| Formula | Theory | Remark | Result |
|---|---|---|---|
| Cmc2₁ BaZnF₄(010)/Pbcn MgTe₂O₅(001) interface | r²SCAN+rVV10 with HSE06 band edges | - | valence offset (film less substrate) -3.55 eV; conduction offset (film less substrate) 0.35 eV |
| Pnnm PtO₂(110)/Pna2₁ ZnCl₂(010) interface | r²SCAN+rVV10 with HSE06 band edges | - | valence offset (film less substrate) 1.08 eV; conduction offset (film less substrate) -2.37 eV |
| Pmc2₁ InGaN₂(110) [wurtzite (10-10)]/P1̄ HfZrO₄(101) [baddeleyite (-101)] interface | r²SCAN+rVV10 with HSE06 band edges | - | valence offset (film less substrate) 1.41 eV; conduction offset (film less substrate) -2.37 eV |
| R3̄m CuInO₂(112̄0)/P4̄m2 AlInAs₂(112) [zincblende (110)] interface | r²SCAN+rVV10 with HSE06 band edges | - | valence offset (film less substrate) -0.94 eV; conduction offset (film less substrate) -0.65 eV |
| P4̄3m Cu₃NbS₄(110)/Pm3̄m SrTiO₃(110) interface, lattice match 2 | r²SCAN+rVV10 with HSE06 band edges | - | valence offset (film less substrate) 2.03 eV; conduction offset (film less substrate) 1.27 eV |
| R-3 MgPSe3(0001) on I4/mmm Ca4Sb2O(001) | r²SCAN+rVV10 with HSE06 band edges | - | valence offset (film less substrate) -2.54 eV; conduction offset (film less substrate) -0.903 eV |
| Fm3̄m Cs₂TeCl₆(100)/Cmce Bi₂TeO₆(010) interface | r²SCAN+rVV10 with HSE06 band edges | - | valence offset (film less substrate) 0.10 eV; conduction offset (film less substrate) 0.32 eV |
| P-3m1 MgCl2(0001) on R-3m Sb2Te3(0001) | r²SCAN+rVV10 with HSE06 band edges | - | valence offset (film less substrate) -4.22 eV; conduction offset (film less substrate) 2.57 eV |
| Fm3̄m SrS(100)/I4/mmm Cs₂HgO₂(001) interface | r²SCAN+rVV10 with HSE06 band edges | - | valence offset (film less substrate) 1.65 eV; conduction offset (film less substrate) 1.66 eV |
| P2₁/c La₂SiO₅(010)/F4̄3m Li₂AgSb(110) interface | r²SCAN+rVV10 with HSE06 band edges | - | valence offset (film less substrate) -5.02 eV; conduction offset (film less substrate) 0.56 eV |
| Ia3̄ Y₂O₃(110)/Pnma GdGaO₃(100) interface | r²SCAN+rVV10 with HSE06 band edges | 4f levels left out | valence offset (film less substrate) 0.57 eV; conduction offset (film less substrate) 0.42 eV |
| P3̄m1 SrZn₂P₂(101̄1)/P4̄m2 AlInP₂(001) [zincblende (100)] interface | r²SCAN+rVV10 with HSE06 band edges | - | valence offset (film less substrate) 0.60 eV; conduction offset (film less substrate) -0.14 eV |
| Immm CsO(011) on Pnma LaYO3(110) | r²SCAN+rVV10 with HSE06 band edges | - | valence offset (film less substrate) 1.77 eV; conduction offset (film less substrate) -1.36 eV |
| P212121 Ag2SiO3(001) on Fm-3m Mg2Sn(110) | r²SCAN+rVV10 with HSE06 band edges | - | valence offset (film less substrate) -2.00 eV; conduction offset (film less substrate) -0.02 eV |
| Pnma Bi2S3(100) on F-43m ZnS(110) | r²SCAN+rVV10 with HSE06 band edges | - | valence offset (film less substrate) 0.0350 eV; conduction offset (film less substrate) -1.74 eV |
| I4̄2d AgAlTe₂(101)/I4/mmm Bi₂O₂Te(101) interface | r²SCAN+rVV10 with HSE06 band edges | - | valence offset (film less substrate) 0.18 eV |